| Compound | Space group | Method | Remark | Result |
|---|---|---|---|---|
| SnTeSe | C2/m | r2SCAN+rVV10 | - | conventional cell volume (Z = 4) 354.6 Å³; volume per atom 29.55 Å³ |
| GaGeSe | R-3m | r2SCAN+rVV10 | - | volume of the conventional unit cell (hexagonal axes) 433.3 Å³; number of formula units Z 6 |
| K4P3 | Cmcm | r2SCAN+rVV10 | - | cell volume V (28 atoms) 819.3 Å³ |
| beta-selenium dioxide | - | r2SCAN+rVV10 | - | unit cell volume (Z = 4) 165.9 Å³ |
| CaMg3O4 | Cmmm | vdW-DF-cx | - | cell volume V (Z = 2) 171.7 Å³ |
| Ag3Sn2 | C2/m | HSE12s | - | cell volume V (Z = 2) 220.1 Å³ |
| TiMn3O6 | R3 | MACE-MPA-0 (machine-learned potential) | - | conventional cell volume (hexagonal axes, Z = 3) 331.6 Å³ |
| Ti2AlGe3 | Amm2 | r²SCAN | - | volume of the unit cell (Z = 2) 191.0 Å³ |
| KNaCdTe2 | I-4m2 | LDA | - | unit cell volume 302.5 Å³; number of formula units Z 2; volume per atom 30.25 Å³ |
| MgAl2Te2Se2 | P1 | r2SCAN+rVV10 | - | cell volume 200.6 Å³; number of atoms in the cell 7 |
| indium nitride | - | PET-OMat-S (machine-learned potential) | - | cell volume V 64.35 Å³; number of formula units Z 2 |
| Tl2FeSe2 | Ibam | HSE | not the ground state | unit cell volume 582.8 Å³; number of formula units Z 4; volume per atom 29.14 Å³ |
| Cd2HfSnO6 | R3 | LDA | - | unit cell volume (hexagonal axes, Z = 3) 367.4 Å³ |
| antifluorite potassium selenide | - | CHGNet 0.3.0 (machine-learned potential) | - | volume of the conventional unit cell 465.5 Å³; number of atoms in the cell 12 |
| GaAlTeS | P3m1 | rVV10 | - | unit cell volume 107.3 Å³; number of atoms in the cell 4 |
| ScSbO4 | Cmmm | GGA-PBE | - | unit-cell volume 147.0 Å³; number of atoms in the cell 12 |
| YCuS2 | P2_12_12_1 | r²SCAN | - | cell volume V 320.3 Å³; number of atoms in the cell 16 |
| barium peroxide | C2/m | LDA | - | unit-cell volume (Z = 2) 94.16 Å³; volume per atom 15.69 Å³ |
| Be4As2S | I-4m2 | r2SCAN+rVV10 | - | unit cell volume (Z = 2) 203.4 Å³ |
| MgZnGeSe4 | I-4 | WC | - | volume of the unit cell 340.1 Å³; number of formula units Z 2; volume per atom 24.29 Å³ |
| BiInO2S | P4mm | SevenNet-l3i5 (machine-learned potential) | - | unit cell volume 93.22 Å³; number of atoms in the cell 5; volume per atom 18.64 Å³ |
| LiAgPbSe2 | P2/c | PET-OMat-S (machine-learned potential) | - | unit-cell volume 254.7 Å³; number of atoms in the cell 10; volume per atom 25.47 Å³ |
| YUO4 | R-3m | r2SCAN+U | - | cell volume (hexagonal axes, 18 atoms) 231.3 Å³; volume per atom 12.85 Å³ |
| BYNO | Fm-3m | r²SCAN | - | unit cell volume 604.8 Å³; number of atoms in the cell 40 |
| Al2TeSe | P-6m2 | LDA | - | unit cell volume 213.9 Å³; number of formula units Z 2 |
| InScO2 | C2/m | MACE-MPA-0 (machine-learned potential) | - | volume of the conventional unit cell 127.0 Å³; number of formula units Z 2 |
| rutile manganese(II) fluoride | - | PET-OMATPES (a learned potential that was trained on r2SCAN), at its own relaxed structure and not DFT's | - | cell volume V 78.36 Å³; number of atoms in the cell 6 |
| Ca6PBiCl6 | P4/mmm | GGA-PBE | - | volume of the conventional unit cell 406.7 Å³; number of atoms in the cell 14 |
| BaAg2As2 | I4/mmm | r²SCAN | - | cell volume (Z = 2) 235.2 Å³; volume per atom 23.52 Å³ |
| LaAl2Ge2 | P-3m1 | GGA-PBEsol | - | unit cell volume (5 atoms) 109.7 Å³ |
| V7Mo2 | C2/m | r²SCAN | - | unit cell volume (Z = 2) 247.6 Å³ |
| Tl12Ru12O41 | Imm2 | r²SCAN | - | volume of the unit cell (130 atoms) 1608 Å³ |